Computed values

With r2SCAN+SOC, we obtain for electrons in Na<sub>4</sub>B<sub>2</sub>O<sub>5</sub> [#15] a thermoelectric power at 300 K and a carrier density of 1e+18 cm⁻³ of -412 μV/K, a thermoelectric power at 300 K and a carrier density of 1e+19 cm⁻³ of -221 μV/K and a thermoelectric power at 300 K and a carrier density of 1e+20 cm⁻³ of -73 μV/K.
With r2SCAN meta-GGA, we obtain for MgTi2O5 [Cmcm] (at 600 K) a lattice thermal conductivity of 2.6 W/mK, a monoisotopic lattice thermal conductivity of 2.6 W/mK, a lattice thermal conductivity κ<sub>L</sub> for 100 nm grains of 2.3 W/mK, a phonon thermal diffusivity of 0.89 mm²/s, a volumetric heat capacity at constant volume of 2.87 MJ/(m³ K) and a heat-capacity-weighted anharmonic linewidth (% of frequency) of 7.6.
Calculations on CaFe<sub>4</sub>As<sub>12</sub>(100) surface [#204] with r2SCAN meta-GGA yield a surface energy σ of 0.90 J m-2.
With r2SCAN meta-GGA, we obtain for Pd<sub>2</sub>VSe<sub>4</sub> [#12] a PDOS(E<sub>F</sub>) of palladium 4d orbitals per eV per atom of Pd of 0.49, a PDOS(E<sub>F</sub>) of vanadium 3d orbitals per eV per atom of V of 0.76 and a PDOS(E<sub>F</sub>) of selenium 4p orbitals per eV per atom of Se of 0.42.